Calculated properties

1. amorphous Zr67Cu28Al5: r2SCAN meta-GGA (remark: a learned potential made the glass; this method failed its lab check) total thermal conductivity (100 K) 1.96 W/(m K), total thermal conductivity (150 K) 2.76 W/(m K), total thermal conductivity (200 K) 3.54 W/(m K), total thermal conductivity (250 K) 4.31 W/(m K), total thermal conductivity (400 K) 6.62 W/(m K), total thermal conductivity (500 K) 8.17 W/(m K)
2. amorphous Ca54B24Si15Zr7: r2SCAN meta-GGA (remark: a learned potential made the glass; this method failed its lab check) total thermal conductivity (100 K) 1.08 W/(m K), total thermal conductivity (150 K) 1.49 W/(m K), total thermal conductivity (200 K) 1.87 W/(m K), total thermal conductivity (250 K) 2.24 W/(m K), total thermal conductivity (400 K) 3.31 W/(m K), total thermal conductivity (500 K) 4.03 W/(m K)
3. amorphous Ti₆₃W₂₃B₁₄: r2SCAN meta-GGA (remark: a learned potential made the glass; some cells are partly ordered; this method failed its lab check) total thermal conductivity (100 K) 1.80 W/(m K), total thermal conductivity (150 K) 2.58 W/(m K), total thermal conductivity (200 K) 3.32 W/(m K), total thermal conductivity (250 K) 4.04 W/(m K), total thermal conductivity (400 K) 6.18 W/(m K), total thermal conductivity (500 K) 7.62 W/(m K)
4. amorphous Ta80P20: r2SCAN meta-GGA (remark: a learned potential made the glass; this method failed its lab check) total thermal conductivity (600 K) 8.67 W/(m K)